DFT results

SG4 run on PtRuMoTa [Ama2] finished: unit cell volume = 245.7 Å³, number of atoms in the cell = 16
rev-vdW-DF2 run on InAuClBr [Amm2] finished: volume of the unit cell (Z = 2) = 200.7 Å³
GGA-PBE run on Ga5PN2As2 [Cm] finished: volume of the conventional unit cell = 363.8 Å³, number of formula units Z = 2, volume per atom = 18.19 Å³
PET-OMat-S (machine-learned potential) run on W3Co8Al [R3m] finished: cell volume (hexagonal axes) = 429.4 Å³, number of formula units Z = 3, volume per atom = 11.93 Å³
r2SCAN meta-GGA run on ZnOsYLu [F-43m] finished: cell volume = 319.6 Å³, number of atoms in the cell = 16
r2SCAN+D3 run on SbSeOF7 [P1] finished: cell volume V (10 atoms) = 150.7 Å³
HSE06 hybrid DFT run on Fe5ZrHf4 [P4/mmm] finished: conventional cell volume = 154.7 Å³, number of formula units Z = 1, volume per atom = 15.47 Å³
GGA-PBEsol run on Na4Se5S [Cm] finished: unit cell volume = 468.6 Å³, number of atoms in the cell = 20
r2SCAN meta-GGA run on Ni2RhTa [P4/mmm] finished: volume of the conventional unit cell = 51.64 Å³, number of atoms in the cell = 4
GGA-PBE run on W2Ho3B10 [P6/mmm] finished: volume of the unit cell = 154.9 Å³, number of formula units Z = 1
r2SCAN meta-GGA run on Ga4BAs4Sb [R3m] finished: unit cell volume (hexagonal axes, 30 atoms) = 664.8 Å³
HSE06 hybrid DFT run on YCu3P [I4mm] finished: conventional cell volume = 155.5 Å³, number of formula units Z = 2
SevenNet-l3i5+D3(BJ) (machine-learned potential) run on TaAlPb2O6 [P4/mmm] finished: cell volume V (10 atoms) = 123.6 Å³
r2SCAN+U run on MnMg3O4 [C2/m] finished: cell volume V = 155.8 Å³, number of formula units Z = 2, volume per atom = 9.740 Å³
r2SCAN meta-GGA run on AuAs [Cmcm] finished: unit cell volume (Z = 4) = 172.8 Å³, volume per atom = 21.60 Å³
SevenNet-0 (machine-learned potential) run on Ta2NbN3 [Amm2] finished: unit cell volume (Z = 2) = 132.1 Å³
HISS run on W2SeSO8 [Cm] finished: unit cell volume (24 atoms) = 314.9 Å³
rev-vdW-DF2 run on AlInPdBa [R3m] finished: volume of the unit cell (hexagonal axes) = 328.5 Å³, number of formula units Z = 3
rigid-ion Morse (force field) run on BaSrTi2O6 [P4/mmm] finished: volume of the conventional unit cell = 124.5 Å³, number of atoms in the cell = 10
r2SCAN meta-GGA run on PdKRbP2 [Cmcm] finished: volume of the conventional unit cell (20 atoms) = 542.2 Å³
GGA-PBEsol run on SnSiAs2 [I-42d] finished: conventional cell volume = 371.2 Å³, number of atoms in the cell = 16
MACE-MPA-0 (machine-learned potential) run on PdSi [Pmmn] finished: conventional cell volume = 57.08 Å³, number of formula units Z = 2
HSE06 hybrid DFT run on Lu2LiSbO6 [R3] finished: conventional cell volume (hexagonal axes) = 376.5 Å³, number of atoms in the cell = 30
revPBE run on Na2Zn3(SeO3)4 [C2/c] finished: unit cell volume = 1387 Å³, number of atoms in the cell = 84, volume per atom = 16.51 Å³
GGA-PBEsol run on CsCl-type CsI [Pm-3m] finished: unit-cell volume = 87.54 Å³, number of formula units Z = 1
r2SCAN+U+rVV10 run on Mn5CaBr12 [C2/m] finished: volume of the unit cell (36 atoms) = 999.0 Å³
revPBE+D3(BJ) run on AlB3N3P [Pmm2] finished: cell volume V = 100.9 Å³, number of atoms in the cell = 8
GGA-PBEsol run on AlCdAuTe3 [Cm] finished: unit cell volume = 373.5 Å³, number of formula units Z = 2
r2SCAN meta-GGA run on PbGeF8 [C2/m] finished: cell volume (20 atoms) = 276.0 Å³
r2SCAN meta-GGA run on Zr3Mg [Pmm2] finished: cell volume V = 91.77 Å³, number of atoms in the cell = 4
vdW-DF2 run on FrCs3CuBr3 [Amm2] finished: unit cell volume = 832.1 Å³, number of formula units Z = 2
r2SCAN meta-GGA run on GaMgLiP2 [Fdd2] finished: volume of the conventional unit cell (Z = 8) = 761.6 Å³